ScVAs2I2 (Cm) was studied in PBE+D3(BJ), where its volume of the conventional unit cell equals 327.1 Å³ and its number of formula units Z equals 2.

Within r2SCAN meta-GGA, ScCu4Si2 (P42/mnm) is found to have a volume of the conventional unit cell of 189.4 Å³ and a number of formula units Z of 2.